{"compound": "BaInSiF", "space_group": "#129", "method": "GGA-PBEsol", "volume of the unit cell (Z = 2) [Å³]": 183.7}
{"compound": "KCuO", "space_group": "#62", "method": "HSE", "volume of the unit cell (Z = 4) [Å³]": 255.1}
{"compound": "Tm3Ni8Si4", "space_group": "P63mc", "method": "GGA-PBE", "volume of the unit cell (Z = 2) [Å³]": 420.3, "volume per atom [Å³]": 14.01}
{"compound": "cubic InN", "method": "r²SCAN", "volume of the unit cell (Z = 4) [Å³]": 125.3}
{"compound": "Pd4Ni2Pt3", "space_group": "#42", "method": "EAM (force field)", "volume of the unit cell (36 atoms) [Å³]": 500.0}
{"compound": "Pt3NiSi4", "space_group": "#36", "method": "PET-OMat-S (machine-learned potential)", "volume of the unit cell [Å³]": 465.9, "number of atoms in the cell": 32}
{"compound": "CsVSe2", "space_group": "#2", "method": "r²SCAN", "volume of the unit cell (8 atoms) [Å³]": 277.7}
{"compound": "PtAlIn", "space_group": "#129", "method": "r²SCAN", "volume of the unit cell [Å³]": 116.6, "number of atoms in the cell": 6}
{"compound": "Ti2ZnGa3", "space_group": "Cmmm", "method": "r²SCAN", "volume of the unit cell (12 atoms) [Å³]": 182.0}
{"compound": "MoSeTe", "space_group": "#160", "method": "PBE+D3(BJ)", "volume of the unit cell (hexagonal axes, Z = 3) [Å³]": 196.9}
{"compound": "Y6Pt7Cu", "space_group": "R-3", "method": "r²SCAN", "volume of the unit cell (hexagonal axes, 42 atoms) [Å³]": 857.2}
{"compound": "Mg2ZnO3", "space_group": "#187", "method": "r²SCAN", "volume of the unit cell (Z = 2) [Å³]": 133.1}
{"compound": "InAs", "method": "CHGNet 0.3.0 (machine-learned potential)", "volume of the unit cell [Å³]": 236.9, "number of atoms in the cell": 8, "volume per atom [Å³]": 29.61}
{"compound": "Cs3Au3P2", "space_group": "#166", "method": "r2SCAN+rVV10", "volume of the unit cell (hexagonal axes, Z = 3) [Å³]": 749.0}
{"compound": "Bi4O4TeSe", "space_group": "#65", "method": "r²SCAN", "volume of the unit cell (Z = 2) [Å³]": 391.5, "volume per atom [Å³]": 19.58}
{"compound": "La2ScAlO6", "space_group": "#148", "method": "SevenNet-l3i5+D3(BJ) (machine-learned potential)", "volume of the unit cell (hexagonal axes) [Å³]": 362.4, "number of formula units Z": 3, "volume per atom [Å³]": 12.08}